Calculated properties

C22H26F4I2N4O2 (P-1); r2SCAN+rVV10; gap slope with pressure -185 meV/GPa; calculated gap slope with log volume 2.43 eV; calculated least direct gap slope with log volume 2.54 eV; hydrostatic bulk modulus 13.1 GPa
Ba2Ni(BO3)2 (C2/m, #12); r2SCAN+U; gap slope with pressure 40.1 meV/GPa; calculated gap slope with log volume -3.41 eV; log moment slope with log volume -0.02; hydrostatic bulk modulus 84.8 GPa
Y2SeF4 (R-3m, #166); r2SCAN; gap slope with pressure 23.4 meV/GPa; calculated gap slope with log volume -2.70 eV; calculated least direct gap slope with log volume -2.68 eV; hydrostatic bulk modulus 115 GPa
SrLaSe2F (P4/nmm, #129); r2SCAN+rVV10; gap slope with pressure -49.4 meV/GPa; calculated gap slope with log volume 2.69 eV; calculated least direct gap slope with log volume 2.68 eV; hydrostatic bulk modulus 54.3 GPa
Mg6SiO8 (Fm-3m, #225); r2SCAN; gap slope with pressure 59.2 meV/GPa; calculated gap slope with log volume -9.39 eV; calculated least direct gap slope with log volume -9.14 eV; hydrostatic bulk modulus 159 GPa
PbSn(PO4)2 (P2_1/c, #14); r2SCAN; gap slope with pressure 58.9 meV/GPa; calculated gap slope with log volume -3.45 eV; calculated least direct gap slope with log volume -3.63 eV; hydrostatic bulk modulus 58.5 GPa
Zn2NiSeO6 (C2/c); r2SCAN+U; gap slope with pressure 27.1 meV/GPa; calculated gap slope with log volume -4.42 eV; calculated least direct gap slope with log volume -3.81 eV; log moment slope with log volume -0.01; hydrostatic bulk modulus 164 GPa
La3NTe3 (C2/m, #12); r2SCAN+rVV10; gap slope with pressure -67.1 meV/GPa; calculated gap slope with log volume 3.30 eV; calculated least direct gap slope with log volume 2.13 eV; hydrostatic bulk modulus 49.2 GPa
K3Na3Nb8O15(PO4)5 (R32, #155); r2SCAN; gap slope with pressure -1.2 meV/GPa; calculated gap slope with log volume 0.12 eV; calculated least direct gap slope with log volume 0.16 eV; hydrostatic bulk modulus 105 GPa
Ta2MoO6 (P-31m, #162); r2SCAN+U; gap slope with pressure -1.5 meV/GPa; calculated gap slope with log volume 0.28 eV; calculated least direct gap slope with log volume -0.25 eV; log moment slope with log volume 0.26; hydrostatic bulk modulus 182 GPa
Ba2FeMoO6 (Immm); r2SCAN+U; gap slope with pressure -37.1 meV/GPa; calculated gap slope with log volume 5.07 eV; calculated least direct gap slope with log volume 5.07 eV; log moment slope with log volume -0.13; hydrostatic bulk modulus 137 GPa; vs expt.: Ba2FeMoO6 (tetragonal double perovskite, I4/mmm): bulk modulus = 190 GPa (290 K, equation-of-state fit to 4.7 GPa, pressure derivative 4, high-pressure neutron diffraction)
C9H10O4 (P-1); r2SCAN+rVV10; gap slope with pressure -84.5 meV/GPa; calculated gap slope with log volume 1.22 eV; calculated least direct gap slope with log volume 1.31 eV; hydrostatic bulk modulus 14.5 GPa
Cs2LiVCl6 (P-3m1, #164); r2SCAN+U+rVV10; gap slope with pressure -25.8 meV/GPa; calculated gap slope with log volume 0.51 eV; calculated least direct gap slope with log volume 0.48 eV; log moment slope with log volume 0.03; hydrostatic bulk modulus 19.7 GPa
BiScGeO5 (C2/c, #15); r2SCAN; gap slope with pressure 21.9 meV/GPa; calculated gap slope with log volume -2.33 eV; calculated least direct gap slope with log volume -2.64 eV; hydrostatic bulk modulus 107 GPa
CaFe(NO)(CN)5·4H2O (P-1); r2SCAN+rVV10; gap slope with pressure 24.6 meV/GPa; calculated gap slope with log volume -0.46 eV; calculated least direct gap slope with log volume -0.48 eV; hydrostatic bulk modulus 18.9 GPa
Cu2MnGeTe2S2 (C2); r2SCAN; gap slope with pressure 33.4 meV/GPa; calculated gap slope with log volume -2.08 eV; calculated least direct gap slope with log volume -2.08 eV; log moment slope with log volume 0.11; hydrostatic bulk modulus 62.5 GPa